We ran r²SCAN on BaHf(BO$_3$)$_2$ (space group R-3c) and found that its conduction-band Fröhlich electron–phonon coupling constant is 4.61, its polaron binding energy E$_{pol}$ (electron) is 263 meV, its valence-band Fröhlich constant is 7.69 and its average LO phonon energy is 55 meV.
We ran r²SCAN on KNa$_2$BO$_3$ (space group Pmmn) and found that its conduction-band Fröhlich electron–phonon coupling constant is 3.32, its polaron binding energy E$_{pol}$ (electron) is 166 meV, its electron polaron effective mass is 1.1 m₀, its valence-band Fröhlich constant is 7.85 and its average LO phonon energy is 47 meV.
When MgSiTeO6 (space group P-31c) is calculated with r²SCAN, the conduction-band Fröhlich electron–phonon coupling constant is 1.84, the polaron binding energy E$_{pol}$ (electron) is 155 meV, the electron polaron effective mass is 0.73 m₀ and the average LO phonon energy is 83 meV.
We ran r²SCAN on MgSnF$_4$ (space group P-1) and found that its conduction-band Fröhlich electron–phonon coupling constant is 6.96, its valence-band Fröhlich constant is 8.45 and its average LO phonon energy is 40 meV.
We ran r2SCAN+rVV10 and r2SCAN on antiperovskite Sr$_3$PN (space group Pm-3m) and found that its conduction-band Fröhlich electron–phonon coupling constant is 1.46, its polaron binding energy E$_{pol}$ (electron) is 52 meV, its electron polaron effective mass is 0.46 m₀, its valence-band Fröhlich constant is 1.63, its hole polaron stabilization energy is 58 meV and its effective mass of the hole polaron is 0.66 m₀.
When orthorhombic sodium tantalate (space group Pnma) is calculated with r²SCAN, the conduction-band Fröhlich electron–phonon coupling constant is 2.16, the polaron binding energy E$_{pol}$ (electron) is 185 meV and the average LO phonon energy is 83 meV.
When Sc4C3 (space group I-43d) is calculated with r²SCAN, the conduction-band Fröhlich electron–phonon coupling constant is 0.396, the polaron binding energy E$_{pol}$ (electron) is 23 meV, the valence-band Fröhlich constant is 0.306, the hole polaron stabilization energy is 18 meV, the effective mass of the hole polaron is 0.22 m₀ and the average LO phonon energy is 58 meV.
We ran r²SCAN on Sr$_3$WN$_4$ (space group Pmn2$_1$) and found that its conduction-band Fröhlich electron–phonon coupling constant is 2.26, its polaron binding energy E$_{pol}$ (electron) is 117 meV, its electron polaron effective mass is 2.0 m₀, its valence-band Fröhlich constant is 3.12, its hole polaron stabilization energy is 162 meV and its effective mass of the hole polaron is 4.4 m₀.
We ran r2SCAN+rVV10 and r2SCAN on samarium oxybromide (space group P4/nmm) and found that its conduction-band Fröhlich electron–phonon coupling constant is 2.61, its polaron binding energy E$_{pol}$ (electron) is 100 meV, its electron polaron effective mass is 1.2 m₀, its valence-band Fröhlich constant is 4.69, its hole polaron stabilization energy is 188 meV and its average LO phonon energy is 37 meV.
We ran r²SCAN on monazite-type lead selenate and found that its conduction-band Fröhlich electron–phonon coupling constant is 3.72, its polaron binding energy E$_{pol}$ (electron) is 133 meV, its electron polaron effective mass is 1.6 m₀, its valence-band Fröhlich constant is 8.40 and its average LO phonon energy is 34 meV.
When Ba$_2$ThS$_6$ (space group P4$_2$/nmc) is calculated with r2SCAN+rVV10 and r2SCAN, the conduction-band Fröhlich electron–phonon coupling constant is 2.29, the polaron binding energy E$_{pol}$ (electron) is 67 meV, the valence-band Fröhlich constant is 2.70 and the hole polaron stabilization energy is 80 meV.
When BaSiAs$_2$ (space group I-42d) is calculated with r2SCAN+rVV10 and r2SCAN, the conduction-band Fröhlich electron–phonon coupling constant is 0.640, the polaron binding energy E$_{pol}$ (electron) is 14 meV, the electron polaron effective mass is 0.46 m₀, the valence-band Fröhlich constant is 0.587, the hole polaron stabilization energy is 13 meV and the effective mass of the hole polaron is 0.41 m₀.
We ran r²SCAN on SrAgScSe$_3$ (space group P2$_1$/m) and found that its conduction-band Fröhlich electron–phonon coupling constant is 1.46, its polaron binding energy E$_{pol}$ (electron) is 39 meV, its electron polaron effective mass is 0.76 m₀, its valence-band Fröhlich constant is 1.58, its hole polaron stabilization energy is 42 meV and its effective mass of the hole polaron is 0.81 m₀.
We ran r2SCAN+U on La2MgNiO6 (space group C2/m) and found that its conduction-band Fröhlich electron–phonon coupling constant is 2.17, its polaron binding energy E$_{pol}$ (electron) is 119 meV, its electron polaron effective mass is 1.8 m₀, its valence-band Fröhlich constant is 3.37, its hole polaron stabilization energy is 189 meV and its average LO phonon energy is 53 meV.
We ran r²SCAN on Sc2Ti2O7 (space group C2/m) and found that its conduction-band Fröhlich electron–phonon coupling constant is 4.66 and its average LO phonon energy is 88 meV.
We ran r²SCAN on SrSnS$_3$ (space group Pnma) and found that its conduction-band Fröhlich electron–phonon coupling constant is 1.42, its polaron binding energy E$_{pol}$ (electron) is 47 meV and its electron polaron effective mass is 0.82 m₀.
When ordered In$_{0.5}$Al$_{0.5}$N (space group Pmc2$_1$) is calculated with r²SCAN, the conduction-band Fröhlich electron–phonon coupling constant is 0.482, the polaron binding energy E$_{pol}$ (electron) is 41 meV, the electron polaron effective mass is 0.22 m₀, the valence-band Fröhlich constant is 1.28, the hole polaron stabilization energy is 111 meV and the effective mass of the hole polaron is 1.6 m₀.
We ran r²SCAN on antifluorite magnesium germanide (space group Fm-3m) and found that its conduction-band Fröhlich electron–phonon coupling constant is 0.266, its polaron binding energy E$_{pol}$ (electron) is 8.9 meV, its electron polaron effective mass is 0.26 m₀, its valence-band Fröhlich constant is 0.362, its hole polaron stabilization energy is 12 meV and its effective mass of the hole polaron is 0.42 m₀.
We ran r2SCAN+rVV10 and r2SCAN on ZnIn2Te2Se2 (space group C2) and found that its conduction-band Fröhlich electron–phonon coupling constant is 0.343, its polaron binding energy E$_{pol}$ (electron) is 7.8 meV, its electron polaron effective mass is 0.15 m₀, its valence-band Fröhlich constant is 0.602, its hole polaron stabilization energy is 14 meV and its effective mass of the hole polaron is 0.29 m₀.
When AgInAl$_4$Se$_8$ (space group C2) is calculated with r2SCAN+rVV10 and r2SCAN, the conduction-band Fröhlich electron–phonon coupling constant is 0.575, the polaron binding energy E$_{pol}$ (electron) is 18 meV, the electron polaron effective mass is 0.25 m₀ and the average LO phonon energy is 30 meV.
When Ba4BiSbO (space group I4mm) is calculated with r2SCAN+rVV10 and r2SCAN, the conduction-band Fröhlich electron–phonon coupling constant is 0.962, the polaron binding energy E$_{pol}$ (electron) is 20 meV, the electron polaron effective mass is 0.27 m₀, the valence-band Fröhlich constant is 1.19, the hole polaron stabilization energy is 24 meV and the effective mass of the hole polaron is 0.43 m₀.
We ran r²SCAN on Sr$_4$LaO(BO$_3$)$_3$ (space group Cm) and found that its conduction-band Fröhlich electron–phonon coupling constant is 3.03, its polaron binding energy E$_{pol}$ (electron) is 169 meV, its electron polaron effective mass is 1.1 m₀ and its average LO phonon energy is 53 meV.
We ran r2SCAN+rVV10 and r2SCAN on Cd(H$_2$PO$_3$)$_2$·H$_2$O (space group P-1) and found that its conduction-band Fröhlich electron–phonon coupling constant is 4.63, its polaron binding energy E$_{pol}$ (electron) is 280 meV, its electron polaron effective mass is 5.3 m₀, its valence-band Fröhlich constant is 7.16 and its average LO phonon energy is 57 meV.
We ran r2SCAN+rVV10 and r2SCAN on Sb$_2$Si$_3$O$_9$ (space group P6$_3$/m) and found that its conduction-band Fröhlich electron–phonon coupling constant is 3.67, its polaron binding energy E$_{pol}$ (electron) is 276 meV, its valence-band Fröhlich constant is 3.41, its hole polaron stabilization energy is 256 meV, its effective mass of the hole polaron is 3.8 m₀ and its average LO phonon energy is 71 meV.
When LiAsSe$_2$ (space group Cc) is calculated with r²SCAN, the conduction-band Fröhlich electron–phonon coupling constant is 0.668, the polaron binding energy E$_{pol}$ (electron) is 20 meV, the electron polaron effective mass is 0.42 m₀, the valence-band Fröhlich constant is 0.694, the hole polaron stabilization energy is 21 meV and the effective mass of the hole polaron is 0.65 m₀.
When Ca$_3$InN$_3$ (space group Cmcm) is calculated with r²SCAN, the conduction-band Fröhlich electron–phonon coupling constant is 0.652, the polaron binding energy E$_{pol}$ (electron) is 35 meV, the valence-band Fröhlich constant is 1.18, the hole polaron stabilization energy is 64 meV and the average LO phonon energy is 53 meV.
When Ba$_2$AuInO$_4$ (space group P4/mmm) is calculated with r²SCAN, the conduction-band Fröhlich electron–phonon coupling constant is 1.96, the polaron binding energy E$_{pol}$ (electron) is 76 meV, the electron polaron effective mass is 0.45 m₀ and the average LO phonon energy is 38 meV.
We ran r²SCAN on AgBiOSe (space group P4/nmm) and found that its conduction-band Fröhlich electron–phonon coupling constant is 0.931, its polaron binding energy E$_{pol}$ (electron) is 24 meV, its electron polaron effective mass is 0.23 m₀, its valence-band Fröhlich constant is 1.70, its hole polaron stabilization energy is 45 meV and its effective mass of the hole polaron is 0.79 m₀.
We ran r²SCAN on Ca$_2$AsPO$_7$ (space group Cm) and found that its conduction-band Fröhlich electron–phonon coupling constant is 2.78, its polaron binding energy E$_{pol}$ (electron) is 177 meV, its electron polaron effective mass is 1.0 m₀, its valence-band Fröhlich constant is 7.49 and its average LO phonon energy is 61 meV.
When barium indate (space group Ima2) is calculated with r²SCAN, the conduction-band Fröhlich electron–phonon coupling constant is 1.50, the polaron binding energy E$_{pol}$ (electron) is 78 meV, the electron polaron effective mass is 0.37 m₀ and the average LO phonon energy is 51 meV.
We ran r²SCAN on CaSiTeO$_6$ (space group P312) and found that its conduction-band Fröhlich electron–phonon coupling constant is 2.11, its polaron binding energy E$_{pol}$ (electron) is 160 meV, its electron polaron effective mass is 0.87 m₀ and its average LO phonon energy is 74 meV.
When zabuyelite (lithium carbonate) is calculated with r²SCAN, the conduction-band Fröhlich electron–phonon coupling constant is 4.83, the polaron binding energy E$_{pol}$ (electron) is 412 meV, the valence-band Fröhlich constant is 9.90 and the average LO phonon energy is 78 meV.